Calculated properties

orthorhombic cesium nickel plutonium sulfide (CsNiPu₂S₄) (Cmcm) by DFT-r2SCAN => normalized first moment of the occupied Pu 5f projected density of states about E_F -0.94 eV, S 3p electron count per atom (filled states) 4.6, normalized first moment of the occupied S 3p projected density of states about E_F -3.63 eV
PdGe3Te4 (Imm2) by r2SCAN+rVV10 => normalized first moment of the occupied Te 5s projected density of states about E_F -11.66 eV, Te 5p electron count per atom (filled states) 4.1, normalized first moment of the occupied Te 5p projected density of states about E_F -3.42 eV
rhombohedral cesium calcium neptunium sulfide (Cs₃CaNp₃S₈) (R-3m) by r2SCAN+rVV10 => normalized first moment of the occupied S 3p projected density of states about E_F -2.79 eV
Sn4SbTeSe2 (P2/m) by r2SCAN+rVV10 => normalized first moment of the occupied Se 4p projected density of states about E_F -3.28 eV
orthorhombic manganese gallium selenide (MnGaSe₃) (Cmc2₁) by r2SCAN+rVV10 => normalized first moment of the occupied Se 4p projected density of states about E_F -3.12 eV
monoclinic potassium barium zirconium arsenide (K₅BaZrAs₄) (Cc) by r2SCAN+rVV10 => normalized first moment of the occupied As 4s projected density of states about E_F -9.07 eV, As 4p electron count per atom (filled states) 4.4, normalized first moment of the occupied As 4p projected density of states about E_F -0.94 eV
tetragonal GdNiBC (P4/nmm) by DFT-r2SCAN => normalized first moment of the occupied B 2p projected density of states about E_F -4.55 eV, C 2p electron count per atom (filled states) 3.2, normalized first moment of the occupied C 2p projected density of states about E_F -2.77 eV
monoclinic platinum indium telluride (PtInTe₄) (C2/m) by r2SCAN+rVV10 => normalized first moment of the occupied Te 5s projected density of states about E_F -11.43 eV, Te 5p electron count per atom (filled states) 4.1, normalized first moment of the occupied Te 5p projected density of states about E_F -3.17 eV
monoclinic La₄SnAs₂Se (P2/m) by r2SCAN+rVV10 => normalized first moment of the occupied Se 4p projected density of states about E_F -3.57 eV
orthorhombic La₃Sb₂Te (Immm) by r2SCAN+rVV10 => normalized first moment of the occupied Sb 5p projected density of states about E_F -2.35 eV, Te 5s electron count per atom (filled states) 1.6, normalized first moment of the occupied Te 5s projected density of states about E_F -12.01 eV, Te 5p electron count per atom (filled states) 4.4, normalized first moment of the occupied Te 5p projected density of states about E_F -3.77 eV
tetragonal Ag₃GeTe₄ (I-42m) by r2SCAN+rVV10 => normalized first moment of the occupied Te 5s projected density of states about E_F -11.21 eV, Te 5p electron count per atom (filled states) 4.5, normalized first moment of the occupied Te 5p projected density of states about E_F -2.61 eV
monoclinic Y₆BiP₂Se₃ (C2/m) by r2SCAN+rVV10 => normalized first moment of the occupied P 3p projected density of states about E_F -3.44 eV, Se 4p electron count per atom (filled states) 4.7, normalized first moment of the occupied Se 4p projected density of states about E_F -4.74 eV
tetragonal uranium gold antimonide (U₂AuSb₄) (P-4m2) by r2SCAN+rVV10 => normalized first moment of the occupied Sb 5s projected density of states about E_F -9.37 eV, Sb 5p electron count per atom (filled states) 3.3, normalized first moment of the occupied Sb 5p projected density of states about E_F -2.84 eV
monoclinic La₆Bi₃Te₂Se (C2/m) by r2SCAN+rVV10 => normalized first moment of the occupied Bi 6p projected density of states about E_F -2.31 eV, Te 5s electron count per atom (filled states) 1.6, normalized first moment of the occupied Te 5s projected density of states about E_F -12.16 eV, Te 5p electron count per atom (filled states) 4.4, normalized first moment of the occupied Te 5p projected density of states about E_F -3.96 eV, Se 4p electron count per atom (filled states) 4.5
monoclinic KTe₂I₈ (C2/m) by r2SCAN+rVV10 => normalized first moment of the occupied I 5p projected density of states about E_F -2.08 eV
orthorhombic strontium thorium telluride (Sr₃ThTe₇) (Imm2) by r2SCAN+rVV10 => normalized first moment of the occupied Te 5p projected density of states about E_F -1.94 eV
monoclinic thallium silver iodide (TlAgI₃) (P2₁/m) by r2SCAN+rVV10 => normalized first moment of the occupied I 5p projected density of states about E_F -1.98 eV
orthorhombic rubidium nickel plutonium selenide (RbNiPu₂Se₄) (Cmcm) by r2SCAN+rVV10 => normalized first moment of the occupied Pu 5f projected density of states about E_F -0.98 eV, Se 4p electron count per atom (filled states) 4.6, normalized first moment of the occupied Se 4p projected density of states about E_F -3.35 eV
Sr2In2Bi2P (C2/m) by r2SCAN+rVV10 => normalized first moment of the occupied Bi 6p projected density of states about E_F -2.29 eV, P 3p electron count per atom (filled states) 4.4, normalized first moment of the occupied P 3p projected density of states about E_F -2.45 eV
monoclinic Y₆C₂PSe₃ (C2/m) by DFT-r2SCAN => normalized first moment of the occupied Se 4p projected density of states about E_F -4.21 eV
orthorhombic lanthanum yttrium selenide (La₂Y₃Se₄) (Immm) by r2SCAN+rVV10 => normalized first moment of the occupied Se 4p projected density of states about E_F -4.85 eV
tetragonal NbSiAs (P4/nmm) by DFT-r2SCAN => normalized first moment of the occupied As 4p projected density of states about E_F -3.72 eV
Li2USeS2 (C2/m) by DFT-r2SCAN => normalized first moment of the occupied S 3p projected density of states about E_F -3.25 eV
Cu13Ge3MoS16 (P-43n) by DFT-r2SCAN => normalized first moment of the occupied Mo 4d projected density of states about E_F -4.31 eV, S 3p electron count per atom (filled states) 4.7, normalized first moment of the occupied S 3p projected density of states about E_F -4.23 eV